Compound & Space group & Theory & Result \\
\hline
Gd2CuPo2O6(SO4)2 & P-1 & r2SCAN+U & Cu quadrupolar coupling constant C$_Q$ (absolute value) 78.2 MHz; highest ν$_{NQR}$(Cu) 39.1 MHz; Po-site V$_{zz}$ -73.9 ×10²¹ V/m²; Po quadrupolar asymmetry parameter η$_Q$ 0.39; S-site V$_{zz}$ -1.16 ×10²¹ V/m²; S quadrupolar asymmetry parameter η$_Q$ 0.39 \\
BiCuF$_5$ & C2/c, no. 15 & r2SCAN+U & Cu quadrupolar coupling constant C$_Q$ (absolute value) 120 MHz; highest ν$_{NQR}$(Cu) 63.6 MHz \\
CaNiAl & Pnma, no. 62 & DFT-r2SCAN & Ni quadrupolar coupling constant C$_Q$ (absolute value) 6.51 MHz; highest ν$_{NQR}$(Ni) 3.26 MHz; Al-site V$_{zz}$ -1.31 ×10²¹ V/m²; Al quadrupolar asymmetry parameter η$_Q$ 0.25; Al quadrupolar coupling constant C$_Q$ (absolute value) 4.64 MHz; highest ν$_{NQR}$(Al) 1.38 MHz \\
KSmS2 & R-3m & r2SCAN+rVV10 & S quadrupolar coupling constant C$_Q$ (absolute value) 0.084 MHz; highest ν$_{NQR}$(S) 0.042 MHz \\